Simulation summary

| crystal | space group | system | experiment | functional | remark | result |
|---|---|---|---|---|---|---|
| Nb3Te4 | P63/m | S incorporated on the Te sublattice (S_Te) (6-fold site), on 1 of 16 sublattice sites | - | WC | - | N(E) within ~0.4 eV of EF 0.448 states/eV per atom |
| Ga3BN4 | P-43m | - | - | PET-OMAD-S (machine-learned potential) | - | mean atomic volume 9.8 Å^3/atom |
| PtPd5GeSi2 | Amm2 | Cd substituting for Pd (site 3 of 3), 1 in 20 | - | PET-OMat-S (machine-learned potential) | - | energy of substitution 1.05 eV |
| Rb2KH3 | Immm | - | - | r2SCAN+rVV10 | - | shortest K–H distance 2.84 Å; shortest Rb–H distance 2.92 Å |
| AuPS2 | Pm | - | - | r2SCAN+rVV10 and r2SCAN | - | 11 component of the elastic stiffness tensor in Voigt notation 131 GPa; 12 component of the elastic stiffness tensor in Voigt notation 4.2 GPa; 13 component of the elastic stiffness tensor in Voigt notation 13.3 GPa; 22 component of the elastic stiffness tensor in Voigt notation 144 GPa; 23 component of the elastic stiffness tensor in Voigt notation 9.5 GPa; 33 component of the elastic stiffness tensor in Voigt notation 26.9 GPa |
| La2FeGe4 | Amm2 | - | - | r²SCAN | - | mean atomic volume 22.4 Å^3/atom |
| C30H20Cu4N2O16 | P-1 | - | - | r2SCAN+rVV10 | - | energy above the convex hull 224 meV/atom; E_coh 5.27 eV per atom; D_calc 2.07 g/cm³ |
| BaCu5GaP2 | P4/mmm | - | - | r²SCAN | - | intraband plasma frequency 4.50 eV; root-mean-square Fermi velocity 7.07 ×10⁵ m/s; ρ0 × λ 18.1 ×10⁻¹⁶ Ω m²; minimum plasma energy ħω_p 3.48 eV; maximum plasma frequency 4.93 eV; ρ0λ along the best axis 15.4 ×10⁻¹⁶ Ω m² |
| Ca5VO6 | C2/m | - | - | r2SCAN+U | - | EFG Vzz (V) -0.21 ×10²¹ V/m²; quadrupole asymmetry parameter for vanadium 0.37; modulus of the vanadium nuclear quadrupole coupling e²Qq/h 0.268 MHz; maximum vanadium nuclear quadrupole resonance (NQR) frequency 0.057 MHz |
| P4/ncc Sr3SiO5(101) on P21/m V2O5(001) | - | - | - | r2SCAN+rVV10 with HSE06 band edges | - | Ev(film) - Ev(substrate) 1.66 eV; Ec(film) - Ec(substrate) 4.44 eV |
| AlIn2GaP3Sb | Pm | (001) biaxial strain, ε = -0.8% | - | GGA-PBEsol | - | mean atomic volume 24.5 Å^3/atom |
| MgCu2-type ZrZn2 | - | (110) slab, outermost layer a half-occupied layer of Zn, subsurface ZrZn | - | r²SCAN | - | tensile surface stress τ averaged over in-plane directions 1.1 N/m |
| Ti2Os4AlSb | P4/mmm | - | - | r²SCAN | - | D_calc 14.14 g/cm³; E_compound − E_competing phases 40 meV/atom; E_coh 6.51 eV per atom |
| Ni6RhZn | P4/mmm | - | - | r²SCAN | - | bare intraband plasma frequency ħω_p 5.62 eV; minimum unscreened ħω_p over polarizations 5.30 eV; plasmonic figure of merit −ε′/ε″ at 633 nm 0.57; percentage of solar radiation absorbed by an opaque slab 28 %; luminous transmittance of a 10 nm thick film 19 %; hyperbolic spectral bandwidth Δ(ħω) 0.00 eV |
| SrNi3Ge2 | C2/m | - | - | r²SCAN | - | bare intraband plasma frequency ħω_p 3.37 eV; minimum unscreened ħω_p over polarizations 2.27 eV; first (lowest) plasmon energy 14.86 eV; plasmonic figure of merit −ε′/ε″ at 633 nm 0.45; percentage of solar radiation absorbed by an opaque slab 40 %; luminous transmittance of a 10 nm thick film 40 % |
| HfTiZn | P4/mmm | - | - | r²SCAN | - | EFG Vzz (Hf) 4.17 ×10²¹ V/m²; quadrupole asymmetry parameter for hafnium 0.00; modulus of the hafnium nuclear quadrupole coupling e²Qq/h 340 MHz; maximum hafnium nuclear quadrupole resonance (NQR) frequency 72.8 MHz; EFG Vzz (Ti) 0.04 ×10²¹ V/m² |
| Pd2AuSn | P4/mmm | - | - | GGA-PBEsol | - | lowest Γ-point phonon frequency excluding acoustic modes (imaginary reported as negative) 57.92 cm^-1 |
| TiTaGaN | P-6m2 | - | - | r²SCAN | - | 11 component of the elastic stiffness tensor in Voigt notation 313 GPa; 12 component of the elastic stiffness tensor in Voigt notation 128 GPa; 13 component of the elastic stiffness tensor in Voigt notation 141 GPa; 33 component of the elastic stiffness tensor in Voigt notation 330 GPa; 44 component of the elastic stiffness tensor in Voigt notation 136 GPa |
| 1L-LaOBr/1L-HfS2 | - | - | - | HSE06 with r2SCAN's spin-orbit shift | - | calculated bandgap of the bottom layer 2.01 eV; calculated bandgap of the top layer 5.54 eV |
| Ge13C | I-4m2 | (001) biaxial strain, ε = -2% | - | r²SCAN | - | lowest Γ-point phonon frequency excluding acoustic modes (imaginary reported as negative) 51.87 cm^-1 |
| rutile molybdenum dioxide | - | (110) slab | - | RPBE | - | RPBE ΔE_ads(*H) -0.74 eV; RPBE Ead(OH) -0.737 eV; ΔE(*H) − ΔE(*OH) (GGA-RPBE) 0.00 eV |
| Ru4Ga3Sn | P4/mmm | - | - | r²SCAN | metallic, and in good metals electrons carry most of the heat | ratio of bulk modulus to shear modulus 2.37; speed of longitudinal sound waves 5.63 km s⁻¹; speed of sound (transverse waves) 2.93 km s⁻¹; average speed of sound 3.27 km s⁻¹; Debye temperature 402 K; minimal lattice thermal conductivity (k_min) 1.1 W/(m·K) |
| Ba2Ca(HPO4)2(H2PO4)2 | P21/c | - | - | r²SCAN | - | shear modulus of elasticity 26.1 GPa; Young's modulus E 68.0 GPa; Poisson coefficient 0.30; D_calc 3.41 g/cm³; bulk modulus (K) 54.2 GPa; universal elastic anisotropy index 0.45 |
| CoPd2Pt | P4mm | - | - | r²SCAN | - | real part of the dielectric function at 633 nm -17; ε2 at 633 nm 22 |
| beta-silicon nitride | P63/m | C incorporated on the Si sublattice (C_Si) | - | r²SCAN | - | (+1/0) donor level above the valence band -0.01 eV; (0/−2) transition level above the valence band 3.59 eV |
| MnVF6 | R-3 | - | - | r²SCAN | - | net magnetic moment μ 0.75 Bohr magnetons per atom |
| Sn5SSe4 | C2/m | - | - | PET-MAD-S 1.6 (machine-learned potential) | without LO-TO splitting | ω_max(Γ) 167 cm^-1 |
| InSe3 | P1 | - | - | optB88-vdW | - | effective mass of electrons 0.29 m_e |
| Sr2NiPt3Ga4 | P-4m2 | - | - | r²SCAN | - | 11 component of the elastic stiffness tensor in Voigt notation 139 GPa; 12 component of the elastic stiffness tensor in Voigt notation 67.5 GPa; 13 component of the elastic stiffness tensor in Voigt notation 94.2 GPa; 33 component of the elastic stiffness tensor in Voigt notation 129 GPa; 44 component of the elastic stiffness tensor in Voigt notation 33.2 GPa; 66 component of the elastic stiffness tensor in Voigt notation 7.2 GPa |
| Pb2NbO2(SeO3)2Cl | P21 | - | - | r²SCAN | - | effective mass of electrons 1.70 m_e |
| cubic CuTi2S4 | - | - | band gap = 0 eV (spinel, metallic, no gap) | HSE | - | calculated bandgap energy 0.00 eV |
| Ni2PdGa2 | P4/mbm | - | - | r²SCAN | - | electronic density of states at the Fermi level N(EF) 0.47 per eV per atom |